At the DFT (PBEsol) level, BaPd2CTe in P4mm shows a cell volume V of 103.0 Å³, a number of atoms in the cell of 5 and a volume per atom of 20.60 Å³.
At the r²SCAN+rVV10 level, CaYb2SbBr3 in P4/mmm, No. 123 shows a cell volume V of 217.8 Å³ and a number of formula units Z of 1.
At the DFT (PBEsol) level, MgIn3 in Fmmm, No. 69 shows a cell volume V of 383.2 Å³ and a number of formula units Z of 4.
At the MACE-MPA-0 (machine-learned potential) level, lutetium niobate in I4_1/amd, No. 141 shows a cell volume V of 345.3 Å³ and a number of atoms in the cell of 24.
According to DFT-LDA, GeSc4Te7 in P-3m1, No. 164 has a cell volume V of 325.3 Å³, a number of atoms in the cell of 12 and a volume per atom of 27.11 Å³.
According to DFT (r2SCAN), purple plague (AuAl2) in Fm-3m has a cell volume V of 218.3 Å³ and a number of formula units Z of 4.
According to DFT-LDA, SnSi2C3 in Imm2 has a cell volume V (Z = 2) of 140.6 Å³.
According to DFT (r2SCAN), CrSn2O6 in P4_2/mnm, No. 136 has a cell volume V (18 atoms) of 202.5 Å³ and a volume per atom of 11.25 Å³.
At the DFT (r2SCAN) level, CuPuF5 in C2/c, No. 15 shows a cell volume V of 442.1 Å³, a number of atoms in the cell of 28 and a volume per atom of 15.79 Å³.
At the r²SCAN+D4 level, dichlorine tetroxide in Pnma, No. 62 shows a cell volume V of 404.6 Å³ and a number of atoms in the cell of 24.
According to r²SCAN+U, BaCoSbO5 in C2/c, No. 15 has a cell volume V of 457.0 Å³ and a number of atoms in the cell of 32.
At the DFT (r2SCAN) level, Hf2ZrPt3Al3 in Amm2 shows a cell volume V of 314.1 Å³, a number of formula units Z of 2 and a volume per atom of 17.45 Å³.
According to DFT (r2SCAN), indium monotelluride in Fm-3m, No. 225 has a cell volume V of 241.7 Å³ and a number of formula units Z of 4.
At the DFT-LDA level, WCrN in P4/nmm shows a cell volume V (Z = 2) of 61.79 Å³.
According to r²SCAN+rVV10, SrCaPbBr6 in P4_2nm, No. 102 has a cell volume V (18 atoms) of 654.5 Å³.
According to DFT (PBEsol), Y6ScAlN8 in C2/m, No. 12 has a cell volume V (32 atoms) of 422.4 Å³.
At the DFT (PBEsol) level, LaSi6 in P4/nbm, No. 125 shows a cell volume V of 246.6 Å³, a number of formula units Z of 2 and a volume per atom of 17.62 Å³.
At the DFT (PBEsol) level, Ba2LaBiO6 in C2/m, No. 12 shows a cell volume V of 335.0 Å³, a number of atoms in the cell of 20 and a volume per atom of 16.75 Å³.
At the PET-OMAD-S (machine-learned potential) level, BaNa2GeSSe3 in P1, No. 1 shows a cell volume V (Z = 2) of 404.5 Å³.
At the DFT (PBEsol) level, CaGa2S2Te2 in C2 shows a cell volume V of 393.3 Å³, a number of formula units Z of 2 and a volume per atom of 28.09 Å³.
According to DFT (r2SCAN), MgZnHg4Se4Te2 in Cm, No. 8 has a cell volume V of 711.4 Å³, a number of formula units Z of 2 and a volume per atom of 29.64 Å³.
According to DFT (r2SCAN), Na2GeTeO6 in R3, No. 146 has a cell volume V (hexagonal axes) of 359.4 Å³ and a number of formula units Z of 3.
According to mBEEF, LiAu2Sn in Fm-3m, No. 225 has a cell volume V of 277.7 Å³ and a number of atoms in the cell of 16.
At the DFT (r2SCAN) level, TiOsGa2 in F-43m, No. 216 shows a cell volume V (Z = 4) of 232.7 Å³.